| Formula | Symmetry | Method | Result |
|---|---|---|---|
| Cu₂NbAl | P4/mmm | r²SCAN | unit-cell volume (Z = 1) 55.24 Å³ |
| Mg₃Ir | P6₃/mmc | PET-MAD-S 1.6 (machine-learned potential) | unit-cell volume 146.9 Å³; number of atoms in the cell 8 |
| L11 CoPt | - | MEAM (force field) | unit-cell volume (hexagonal axes) 81.72 Å³; number of atoms in the cell 6; volume per atom 13.62 Å³ |
| Mn₂FeTiO₆ | P1 | r2SCAN+U | unit-cell volume (10 atoms) 105.6 Å³ |
| NiSc | Pm-3m | CHGNet 0.3.0 (machine-learned potential) | unit-cell volume 31.72 Å³; number of formula units Z 1; volume per atom 15.86 Å³ |
| TaSi₃C₂Ge₂ | Pm | GGA-PBEsol | unit-cell volume (8 atoms) 122.9 Å³; volume per atom 15.36 Å³ |
| KHSe | P2₁/m | GGA-PBEsol | unit-cell volume (Z = 2) 147.7 Å³ |
| MnFe₄B₂Si | I4/mcm | GGA-PBEsol | unit-cell volume (32 atoms) 305.4 Å³ |
| PbZnO₂ | P4mm | DFT-LDA | unit-cell volume 62.35 Å³; number of formula units Z 1 |
| AuVO₃ | Fmmm | r²SCAN | unit-cell volume (40 atoms) 619.6 Å³ |
| Ta₈Al₂SiGe | P422 | GGA-PBEsol | unit-cell volume 197.4 Å³; number of formula units Z 1 |
| CaPd₂GeSi | P4/nmm | HSE | unit-cell volume 181.6 Å³; number of formula units Z 2 |